| Formula | Symmetry | Functional | Result |
|---|---|---|---|
| Au2ZnGa2 | P6_3/mmc | r2SCAN meta-GGA | cell volume 185.7 Å³; number of formula units Z 2 |
| CsCl-type PdMg | Pm-3m | EAM (force field) | conventional cell volume 35.90 Å³; number of atoms in the cell 2 |
| WTaSSe3 | P3m1 | r2SCAN+D3(BJ) | volume of the unit cell (6 atoms) 123.9 Å³ |
| Sr3Cr2O6 | R-3c | PBE+U | unit cell volume (hexagonal axes) 894.3 Å³; number of atoms in the cell 66 |
| BAsO4 | F-43m | r2SCAN meta-GGA | volume of the unit cell 365.6 Å³; number of formula units Z 4; volume per atom 15.23 Å³ |
| Mg2Cd3S2Se3 | Cm | GGA-PBEsol | conventional cell volume (20 atoms) 516.4 Å³ |
| epsilon-ZrH2 | - | r2SCAN meta-GGA | unit cell volume (Z = 2) 54.90 Å³ |
| La2Pd2Sn | Immm | r2SCAN meta-GGA | volume of the conventional unit cell 244.5 Å³; number of formula units Z 2 |
| GaH3 | Fd-3m | r2SCAN meta-GGA | volume of the conventional unit cell 777.9 Å³; number of atoms in the cell 64; volume per atom 12.15 Å³ |
| Ag2CdSnS2Se2 | C2 | r2SCAN meta-GGA | unit cell volume 419.0 Å³; number of formula units Z 2 |
| Zn3Sb2P4 | P2_1/c | r2SCAN+rVV10 | volume of the conventional unit cell 1648 Å³; number of atoms in the cell 72 |
| alpha-SnO | P4/nmm | rev-vdW-DF2 | volume of the conventional unit cell 71.66 Å³; number of atoms in the cell 4 |
| Fe13Co3 | P4/mmm | GGA-PBE | unit cell volume 185.1 Å³; number of atoms in the cell 16; volume per atom 11.57 Å³ |
| NbCoAl2 | I-4m2 | GGA-PBEsol | cell volume V (Z = 2) 113.2 Å³ |
| GaRhO3 | Cmc21 | r2SCAN+rVV10 | volume of the unit cell (Z = 4) 213.6 Å³ |
| Cd2HgSSe2 | P1 | MACE-MPA-0 (machine-learned potential) | conventional cell volume (Z = 2) 349.7 Å³ |